Calculated properties

Calculations on a (11-20)-oriented KCaBe2B2O6F surface [P-31c] (top layer O, then O and O) with r²SCAN yield an ESS − EV (filled surface states) of 1.38 eV and an isotropic part of the surface stress tensor (positive for tension) of 0.4 N/m. With r²SCAN with HSE06 band edges, we obtain for interstitial H in AgBi2InS5 [Cmc21] a transition level ε(+1/-1) measured from the VBM of 1.57 eV and a transition level ε(+1/-1) measured down from the CBM of 0.29 eV. With G0W0@r²SCAN, we obtain for TlNaS3 [Cmc2_1] a calculated direct–fundamental quasiparticle gap difference (G₀W₀, electron–hole interaction neglected) of 0.03 eV. With r²SCAN, we obtain for ordered ScIn1.5Ga1.5 [Pmmm] a volume-normalized absorption cross section of a small nanosphere in water (400–700 nm) of 12 μm²/μm³ and a volume-normalized absorption cross section of a small nanosphere in water (700–1350 nm) of 3.5 μm²/μm³. Calculations on VPu3Rb2O12 [P1] with HSE yield a calculated band-gap energy of 2.6 eV. Calculations on Ru2TiWC4 [Pmm2] with r²SCAN yield an E_form of 0.0 eV atom⁻¹. Calculations on a (100)-oriented rhenium dioxide trifluoride surface [P2_1/c] (top layer F, then O, from the bulk band edges) with HSE yield a surface ionization energy of 10.3 eV. With r²SCAN+rVV10, we obtain for Bi3Te [Pmm2] a magnetic moment per atom of 0.0 μB/atom. With GGA-PBEsol, we obtain for AlRbCs2F6 [Fm-3m] a minimum optical phonon frequency ω_min at the Γ point (imaginary modes negative) of 45.93 1/cm, a ⟨ε∞⟩ of 2.296, a directionally averaged long-wavelength refractive index of 1.515 and a linear birefringence (e-ray index minus o-ray index) of 0.000. Calculations on Te39Si37Se24 glass with r²SCAN+rVV10 (remark: a learned potential made the glass) yield a gravimetric density of 3.866 g cm⁻³, a Young's modulus of 16.572 GPa, an average coordination number of 2.760, an avg. bond length of 2.439 Å and an energy of formation of -0.125 eV atom⁻¹. Calculations on C2H7O2N3 [P-1] with HSE yield a calculated band-gap energy of 5.0 eV. With BEEF-vdW, we obtain for AgPd3Ti2 [P4mm] an electronic DOS in a window of about ±0.2 eV centered on the Fermi energy of 0.504 states/eV per atom. Calculations on Li2CaNpSe4 [P2/m] with r²SCAN shifted to the HSE06 gap yield a calculated absorption onset relative to the band gap of 0.29 eV, a direct optical absorption onset E_onset at 10 μm⁻¹ of 2.70 eV, an optical absorption coefficient for vertical transitions at a wavelength of 589 nm of 0.00 per μm and a photovoltaic efficiency limit of a 0.5 μm film from direct optical transitions of 15.3 %. With r²SCAN, we obtain for SnRhLu [P-62m] a N(EF) including spin-orbit coupling of 0.54 per eV per atom. With r²SCAN, we obtain for RhCo2Si2 [P4/mbm] a CIE L* of 69, an a* of 2, a CIELAB b* of 2 and a C*ab of 3. With r²SCAN, we obtain for Cs2CaMgAs2 [P-4m2] (remark: without LO-TO splitting) a highest Γ-point phonon frequency of 245 1/cm.